crystal	theory	Eb [meV/Å^2]	separation between the two sheets [Å]	interfacial dipole [eV]
MgPSe3/SnS bilayer	r2SCAN+rVV10	14.50	3.557	-0.075
PtTeS/TeO2 bilayer	r2SCAN+rVV10	15.37	3.013	0.216
W0.75Mo0.25S2/SnS bilayer	r2SCAN+rVV10	19.17	3.338	0.096
MoSSe/MoSe2 bilayer	r2SCAN+rVV10	17.44	3.541	-0.006
In2Se3-oct/BiITe bilayer	r2SCAN+rVV10	12.4	3.53	0.154
MoSSe on PtSe2	r2SCAN+rVV10	16.1	3.51	-0.0773
PtSe2 on MoTeS	r2SCAN+rVV10	16.38	3.34	-0.069